First-principles data

compound; space group; theory; remark; result
PtSi2; Cmce; DFT (r2SCAN); -; unit cell volume (24 atoms) 371.0 Å³
In4TlI4Br; Immm; DFT (PBEsol); -; "unit cell volume 770.4 Å³; number of formula units Z 2; volume per atom 38.52 Å³"
HgBaSe2; Pmc21; r²SCAN-L; -; unit cell volume (16 atoms) 508.2 Å³
LiPO2; R-3m; MACE-MPA-0 (machine-learned potential); -; "unit cell volume (hexagonal axes) 116.3 Å³; number of formula units Z 3"
ordered Hg0.75Zn0.25Te; R3m; DFT (r2SCAN); -; "unit cell volume (hexagonal axes, 24 atoms) 810.5 Å³; volume per atom 33.77 Å³"
Zn4NaSb3; R-3m; DFT (r2SCAN); -; unit cell volume (hexagonal axes, 24 atoms) 590.6 Å³
ordered Zr0.5Ti0.5O2; C2/m; rigid-ion Morse (force field); -; "unit cell volume 308.1 Å³; number of atoms in the cell 24; volume per atom 12.84 Å³"
orthorhombic arsenic pentoxide; -; DFT (PBEsol); -; unit cell volume (28 atoms) 345.5 Å³
GaTa7; Im-3m; DFT (r2SCAN); -; unit cell volume (16 atoms) 281.6 Å³
PbSbS2Br; C2/m; DFT (PBEsol); -; "unit cell volume 551.6 Å³; number of formula units Z 4; volume per atom 27.58 Å³"
Ta2CoP; Amm2; DFT (PBEsol); -; unit cell volume (8 atoms) 112.1 Å³
Ho6Fe16Pd7; Fm-3m; DFT (PBE); -; "unit cell volume 1885 Å³; number of formula units Z 4; volume per atom 16.25 Å³"
GaTaC2; P63mc; DFT (PBEsol); -; "unit cell volume 105.3 Å³; number of formula units Z 2"
Ca2YZn3; P4/mmm; DFT (r2SCAN); -; "unit cell volume 142.4 Å³; number of formula units Z 1"
LuScMn3FeC4; C2; MACE-MPA-0 (machine-learned potential); -; unit cell volume (20 atoms) 216.9 Å³
Ru3CaB2; P6/mmm; DFT (r2SCAN); -; "unit cell volume 79.20 Å³; number of atoms in the cell 6; volume per atom 13.20 Å³"
ZnNiCoSc3; I4/mmm; DFT (r2SCAN); doubtful: the cells may be in different spin or electronic states, so their differences needn't come from the stated change; "unit cell volume 390.7 Å³; number of formula units Z 4"
SrBa2O3; P-3m1; PET-OMAD-S (machine-learned potential); -; "unit cell volume 116.9 Å³; number of atoms in the cell 6; volume per atom 19.48 Å³"
YLa3N2Te3; Cm; r²SCANh; -; "unit cell volume (Z = 2) 507.2 Å³; volume per atom 28.18 Å³"
ZnCdMg2O4; P3m1; DFT (r2SCAN); -; "unit cell volume 102.9 Å³; number of formula units Z 1; volume per atom 12.86 Å³"
RuZrPb2O6; P4/mmm; DFT-LDA; -; "unit cell volume 128.5 Å³; number of formula units Z 1"
RbKZnTe; F-43m; AM05+U; -; "unit cell volume (Z = 4) 596.3 Å³; volume per atom 37.27 Å³"
RhSr2H5; I4mm; DFT (r2SCAN); -; "unit cell volume (Z = 2) 220.3 Å³; volume per atom 13.77 Å³"
ThMg4Rh2; P42/mnm; DFT (r2SCAN); -; "unit cell volume 286.3 Å³; number of formula units Z 2; volume per atom 20.45 Å³"